First-principles data

Calculations on Y5Ge6 [Cmmm] with DFT (r2SCAN) yield a reflectivity at 450 nm of 47 %, a reflectivity at 550 nm of 45 %, a reflectivity at 633 nm of 46 % and a reflectivity at 650 nm of 47 %.
Calculations on ZrTeSe4 [C2/m] with r2SCAN+rVV10 yield an effective hole mass along a direction tilted 6° from the c axis of 0.12 m0, a hole effective mass along the b axis of 0.31 m0 and a m_h at 6° to the (100) plane normal of 0.60 m0.
With PET-MAD-S 1.6+D3(BJ) (machine-learned potential), we obtain for LiNa2Sb [P63/mmc] a softest optical mode frequency at q = 0 (negative if unstable) of 54.55 cm⁻¹.
With DFT (PBE), we obtain for hydrophilite (calcium dichloride) a ΔE_f of -2.5 eV/atom. In experiments on it, the formation enthalpy is -795 kJ/mol (hydrophilite, 298 K).
With r2SCAN+rVV10, we obtain for AuY8Te4Se3 [R-3m] an interband contribution to ε_2 at 3 eV of 4.2 and an interband contribution to ε_2 at 5 eV of 8.1.
Calculations on IrCaF6 [C2/m] with DFT (r2SCAN) yield a mean Bader atomic volume of calcium of 12.1 Å3, a mean Bader atomic volume of iridium of 12.3 Å3 and a mean Bader atomic volume of fluorine of 16.3 Å3.
With DFT (PBEsol), we obtain for Lu2C2N4O [C2/c] a mean atomic volume of 11 Å3/atom.
With HSE06+SOC, we obtain for hole carriers in layered lithium niobite a Seebeck coefficient S at room temperature and doping concentration 1e+18 cm⁻³ of 457 uV/K, a Seebeck coefficient S at room temperature and doping concentration 1e+19 cm⁻³ of 264 uV/K, a Seebeck coefficient S at room temperature and doping concentration 1e+20 cm⁻³ of 102 uV/K and a Seebeck coefficient S at room temperature and doping concentration 1e+21 cm⁻³ of 27 uV/K.
Calculations on Co3Mo2Si [P63/mmc] with SOGGA yield a ΔE_f of -0.4 eV/atom.
With DFT (r2SCAN), we obtain for LaPt10Bi [Pmmm] an interband contribution to ε_2 at 0.5 eV of 106, an interband contribution to ε_2 at 0.75 eV of 64, an interband contribution to ε_2 at 1 eV of 48, an interband contribution to ε_2 at 1.25 eV of 38, an interband contribution to ε_2 at 1.5 eV of 30 and an interband contribution to ε_2 at 2 eV of 25.
Calculations on SbOF3 [P21/c] with r2SCAN+rVV10 yield an exfoliation energy (E_exf) of 17.2 meV/Å^2, an E_exf of 40 meV/atom and a monolayer ionization potential of 9.72 eV.
With DFT (r2SCAN), we obtain for GaIn3N4 [Cm] (remark: without LO-TO splitting) a highest optical phonon frequency at Γ of 618 cm⁻¹.
With DFT (r2SCAN), we obtain for AlHo2 [Pnma] an electric field gradient V_zz at Al of -1.00 ×10²¹ V/m², an asymmetry parameter of the electric field gradient at Al of 0.53, an Al quadrupolar coupling constant C_Q (absolute value) of 3.54 MHz and a highest nuclear quadrupole resonance frequency of aluminum of 1.01 MHz.
With DFT (r2SCAN), we obtain for Ir3TiSc2 [P4/mmm] a Sc 3d contribution to N(E_F) in states per eV per Sc atom of 0.24, a Ti 3d contribution to N(E_F) in states per eV per Ti atom of 0.73 and an Ir 5d contribution to N(E_F) in states per eV per Ir atom of 0.28.
With DFT (r2SCAN), we obtain for P replacing Ge (P_Ge) (site 3 of 5) in Ge5Si2C [Pm] (1 in 20) a substitution energy E_sub of 0.8 eV.
With DFT (r2SCAN), we obtain for Cu2RhSc6 [Immm] a number of electrons outside the atoms per formula unit of 0.56.